{"compound": "Y₂(SO₄)₃", "space_group": "C2/c, no. 15", "method": "r2SCAN", "formation energy from the elements [eV per atom]": -2.32, "measured": "Y2(SO4)3 (phase not stated): formation enthalpy = -3952 kJ/mol (298 K)"}
{"compound": "Ba₂Co(OH)₆", "space_group": "P2₁/c, no. 14", "method": "r2SCAN+U", "formation energy from the elements [eV per atom]": -1.74}
{"compound": "Hf2RuTiO8", "space_group": "Cmmm", "method": "N12", "formation energy from the elements [eV per atom]": -2.65}
{"compound": "bismuth gallium iron oxide (BiGa₂FeO₆)", "space_group": "R3, no. 146", "method": "HSE06", "remark": "not the ground state", "formation energy from the elements [eV per atom]": -1.57}
{"compound": "HfAu", "space_group": "P4/nmm", "method": "PBEsol", "formation energy from the elements [eV per atom]": -0.57}
{"compound": "ThSi2-type BaGe₂", "space_group": "I4₁/amd, no. 141", "method": "MACE-MPA-0 (machine-learned potential)", "formation energy from the elements [eV per atom]": -0.51}
{"compound": "Hg₂SnGeP₄", "space_group": "I4̄, no. 82", "method": "SG4", "formation energy from the elements [eV per atom]": 0.03}
{"compound": "CuSO₄·5H₂O", "space_group": "P1̄, no. 2", "method": "r2SCAN+U+rVV10", "formation energy from the elements [eV per atom]": -1.17, "measured": "formation enthalpy = -2279.6 kJ/mol for CuSO4(H2O)5 (chalcanthite, 298.15 K)"}
{"compound": "kieserite-type MgSeO₄·H₂O", "space_group": "C2/c, no. 15", "method": "PBEsol", "formation energy from the elements [eV per atom]": -1.39, "measured": "MgSeO4(H2O)1 (phase not stated): formation enthalpy = -1294.4 kJ/mol, or -1.4906 eV/atom (298 K)"}
{"compound": "intermetallic Ag₃Au₂Zn", "space_group": "P4/mmm, no. 123", "method": "PET-OMAD-S (machine-learned potential)", "formation energy from the elements [eV per atom]": -0.03}
{"compound": "Sr2EuCu2RuO8", "space_group": "P4/mmm", "method": "r2SCAN", "formation energy from the elements [eV per atom]": -2.02}
{"compound": "Sr5PdAg2", "space_group": "Pbam", "method": "r2SCAN", "formation energy from the elements [eV per atom]": -0.30}
{"compound": "intermetallic PtPd₂In₃", "space_group": "P4/mmm, no. 123", "method": "PBEsol", "formation energy from the elements [eV per atom]": -0.49}
{"compound": "Cd₂HgSTe₂", "space_group": "Cm, no. 8", "method": "r2SCAN", "formation energy from the elements [eV per atom]": -0.49}
{"compound": "LiLuNiSi", "space_group": "F-43m", "method": "PBEsol", "formation energy from the elements [eV per atom]": -0.60}
{"compound": "Cd₆Se₄TeS", "space_group": "Cm, no. 8", "method": "PBEsol", "formation energy from the elements [eV per atom]": -0.52}
{"compound": "intermetallic ScPd₈Bi₂", "space_group": "Immm, no. 71", "method": "r2SCAN", "formation energy from the elements [eV per atom]": -0.45}
{"compound": "barium strontium tin germanide (BaSrSnGe)", "space_group": "Amm2, no. 38", "method": "r2SCAN", "formation energy from the elements [eV per atom]": -0.75}
{"compound": "rubidium cadmium scandium telluride (RbCdScTe₃)", "space_group": "Cmcm, no. 63", "method": "r2SCAN+rVV10", "formation energy from the elements [eV per atom]": -1.14}
{"compound": "intermetallic HfPt", "space_group": "P4/nmm, no. 129", "method": "PBEsol", "formation energy from the elements [eV per atom]": -0.87, "measured": "HfPt (phase not stated): formation enthalpy = -226.7 kJ/mol (crystal structure not reported)"}
{"compound": "gallium telluride (Ga₂Te₃)", "space_group": "I4₁md, no. 109", "method": "WC", "remark": "doubtful: it includes the strain energy of another functional's geometry", "formation energy from the elements [eV per atom]": -0.24, "measured": "Ga2Te3 (α, F-43m): formation enthalpy = -239 kJ/mol"}
{"compound": "hafnium zirconium selenide (HfZr₂Se₆)", "space_group": "P3̄1m, no. 162", "method": "PET-OMat-S+D3(BJ) (machine-learned potential)", "formation energy from the elements [eV per atom]": -1.34}
{"compound": "lanthanum silver oxide (LaAgO₃)", "space_group": "R3̄c, no. 167", "method": "r2SCAN+D3(BJ)", "formation energy from the elements [eV per atom]": -1.91}
{"compound": "Ag2SbTeSe2", "space_group": "Cmc21", "method": "r2SCAN+rVV10", "formation energy from the elements [eV per atom]": -0.03}